- Ag₄Te (space group I4/m): DFT-r2SCAN ε2 at 0.5 eV excluding the intraband (Drude) term 27, ε2 at 0.75 eV excluding the intraband (Drude) term 36, ε2 at 1 eV excluding the intraband (Drude) term 36, ε2 at 1.25 eV excluding the intraband (Drude) term 29, ε2 at 1.5 eV excluding the intraband (Drude) term 21, ε2 at 2 eV excluding the intraband (Drude) term 20
- In₂AgCuPd₂Zr₂ (space group P-4m2): DFT-r2SCAN ε2 at 0.5 eV excluding the intraband (Drude) term 20, ε2 at 0.75 eV excluding the intraband (Drude) term 27, ε2 at 1 eV excluding the intraband (Drude) term 31, ε2 at 1.25 eV excluding the intraband (Drude) term 27, ε2 at 1.5 eV excluding the intraband (Drude) term 23, ε2 at 2 eV excluding the intraband (Drude) term 13
- Zn₂Au₂MgSc (space group P-3m1): DFT-r2SCAN ε2 at 0.5 eV excluding the intraband (Drude) term 61, ε2 at 0.75 eV excluding the intraband (Drude) term 43, ε2 at 1 eV excluding the intraband (Drude) term 26, ε2 at 1.25 eV excluding the intraband (Drude) term 15, ε2 at 1.5 eV excluding the intraband (Drude) term 12, ε2 at 2 eV excluding the intraband (Drude) term 11
- LaScSe2 (space group R3m): DFT-r2SCAN ε2 at 0.5 eV excluding the intraband (Drude) term 40, ε2 at 0.75 eV excluding the intraband (Drude) term 66, ε2 at 1 eV excluding the intraband (Drude) term 36, ε2 at 1.25 eV excluding the intraband (Drude) term 15, ε2 at 1.5 eV excluding the intraband (Drude) term 7.7, ε2 at 2 eV excluding the intraband (Drude) term 3.4